| crystal | symmetry | method | result |
|---|---|---|---|
| lithium mercury chloride Li₂HgCl₄ | P4̄2m | r2SCAN+rVV10 | size of the Cl NMR quadrupolar coupling CQ 24.6 MHz; highest ν_NQR(Cl) 12.5 MHz |
| sodium palladium zirconium fluoride NaPdZr₂F₁₁ | C2/m | r2SCAN | size of the Zr NMR quadrupolar coupling CQ 31.5 MHz; highest ν_NQR(Zr) 8.75 MHz |
| Sr2NF | R-3m | r2SCAN | size of the N NMR quadrupolar coupling CQ 0.624 MHz; highest ν_NQR(N) 0.468 MHz; Vzz at the F nucleus -1.00 ×10²¹ V/m²; EFG asymmetry parameter η at the F site 0.00 |
| LaMg2Au4Al | R-3m | r2SCAN | size of the Mg NMR quadrupolar coupling CQ 3.43 MHz; highest ν_NQR(Mg) 1.03 MHz; Vzz at the Al nucleus 0.55 ×10²¹ V/m²; EFG asymmetry parameter η at the Al site 0.00; size of the Al NMR quadrupolar coupling CQ 1.96 MHz; highest ν_NQR(Al) 0.589 MHz |
| NiHf3S6 | R-3 | r2SCAN | size of the S NMR quadrupolar coupling CQ 6.25 MHz; highest ν_NQR(S) 3.20 MHz |
| intermetallic Yb₂Cu₂Al | Immm | r2SCAN | size of the Al NMR quadrupolar coupling CQ 4.34 MHz; highest ν_NQR(Al) 1.29 MHz |
| intermetallic La₂Rh₃ZnGa₄ | P4̄m2 | r2SCAN | size of the Zn NMR quadrupolar coupling CQ 2.50 MHz; highest ν_NQR(Zn) 0.749 MHz |
| C₁₁H₁₀Cl₂N₂NiO | P1̄ | r2SCAN+rVV10 | size of the O NMR quadrupolar coupling CQ 8.25 MHz; highest ν_NQR(O) 2.47 MHz |
| intermetallic Sc₄Pd₂AuGa | R3̄m | r2SCAN | size of the Ga NMR quadrupolar coupling CQ 6.23 MHz; highest ν_NQR(Ga) 3.11 MHz |
| Cs2CaCdBi2 | P-4m2 | r2SCAN+rVV10 | size of the Ca NMR quadrupolar coupling CQ 0.253 MHz; highest ν_NQR(Ca) 0.054 MHz; Vzz at the Cd nucleus 3.46 ×10²¹ V/m²; EFG asymmetry parameter η at the Cd site 0.00; Vzz at the Bi nucleus -58.5 ×10²¹ V/m²; EFG asymmetry parameter η at the Bi site 0.66 |
| Rb2LiAsI6 | I4 | r2SCAN+rVV10 | size of the Li NMR quadrupolar coupling CQ 0.029 MHz; highest ν_NQR(Li) 0.014 MHz; Vzz at the As nucleus 0.99 ×10²¹ V/m²; EFG asymmetry parameter η at the As site 0.00; size of the As NMR quadrupolar coupling CQ 7.42 MHz; highest ν_NQR(As) 3.71 MHz |
| SrZnAsCl | R-3m | r2SCAN+rVV10 | size of the Zn NMR quadrupolar coupling CQ 0.053 MHz; highest ν_NQR(Zn) 0.016 MHz; Vzz at the As nucleus -4.46 ×10²¹ V/m²; EFG asymmetry parameter η at the As site 0.00; size of the As NMR quadrupolar coupling CQ 33.5 MHz; highest ν_NQR(As) 16.8 MHz |
| Sr₂Au₄GeSb₃ | P4̄m2 | r2SCAN+rVV10 | size of the Ge NMR quadrupolar coupling CQ 59.2 MHz; highest ν_NQR(Ge) 9.87 MHz |
| manganese zinc germanide Mn₂ZnGe | P4/mmm | r2SCAN | size of the Zn NMR quadrupolar coupling CQ 13.6 MHz; highest ν_NQR(Zn) 4.08 MHz; Vzz at the Ge nucleus -2.59 ×10²¹ V/m²; EFG asymmetry parameter η at the Ge site 0.00; size of the Ge NMR quadrupolar coupling CQ 12.3 MHz; highest ν_NQR(Ge) 2.04 MHz |
| Ca2GeN | Cmcm | r2SCAN | size of the N NMR quadrupolar coupling CQ 0.474 MHz; highest ν_NQR(N) 0.419 MHz |
| KNaEuNbO₅ | P4/nmm | r2SCAN | size of the Na NMR quadrupolar coupling CQ 1.95 MHz; highest ν_NQR(Na) 0.974 MHz; Vzz at the Nb nucleus 9.40 ×10²¹ V/m²; EFG asymmetry parameter η at the Nb site 0.00; size of the Nb NMR quadrupolar coupling CQ 72.7 MHz; highest ν_NQR(Nb) 12.1 MHz |